formula; space group; case; functional; remark; result
Br2ClK; R-3m; -; r2SCAN meta-GGA; doubtful; mh* (harmonic average over directions) 2.095 m_0
F2O6P2Sn; P-3; -; optPBE-vdW; doubtful; mh* (harmonic average over directions) 3.447 m_0
ordered PbSe0.8Te0.2; I4/mmm; -; r2SCAN meta-GGA; -; mh* (harmonic average over directions) 0.162 m_0
Li2GeSe3; Cc; -; DFT-LDA; -; mh* (harmonic average over directions) 0.528 m_0
LaYAl2O6 (lanthanum yttrium aluminum oxide); P4/mmm; 1/1 SL; r2SCAN meta-GGA; doubtful; mh* (harmonic average over directions) 0.865 m_0
F6Li2Si; P-31m; -; r2SCAN meta-GGA; doubtful; mh* (harmonic average over directions) 6.482 m_0
BaHN; Pnma; -; SCAN+rVV10; doubtful; mh* (harmonic average over directions) 0.927 m_0
K5AuO2Se; P4/mmm; -; BLYP; doubtful; mh* (harmonic average over directions) 2.246 m_0
C3Si5Sn2; Cm; -; r2SCAN meta-GGA; doubtful: the gap is so narrow that the bands may be inverted; mh* (harmonic average over directions) 0.266 m_0
Ba2PtH4 (barium platinum hydride); I4/mmm; -; GGA-PBEsol; doubtful: two programs disagree under PBEsol; mh* (harmonic average over directions) 1.193 m_0
SSeW; -; 2D slab; GGA-PBEsol; -; "mh* (harmonic average over directions) 0.459 m_0; mean in-plane stiffness (2D Young's modulus) 137.0 N/m"
Pb5CdS6 (lead cadmium sulfide); P-3m1; -; r2SCAN meta-GGA; -; mh* (harmonic average over directions) 0.229 m_0
KAuCl2 (potassium gold chloride); P63/mmc; -; WC; doubtful; mh* (harmonic average over directions) 2.071 m_0
Sb4SSeTe4; -; sheet, +1% uniaxial strain along a shortest lattice vector; GGA-PBEsol; -; "mh* (harmonic average over directions) 0.305 m_0; E_strained − E_unstrained 0.519 meV/atom; uniaxial stress as force per unit width (positive for tension) 0.569 N/m"
Mg6HfO8 (magnesium hafnium oxide); Fm-3m; -; r2SCAN+D3(BJ); -; mh* (harmonic average over directions) 1.923 m_0
Zn3S2Te; P63mc; -; r2SCAN meta-GGA; -; mh* (harmonic average over directions) 0.336 m_0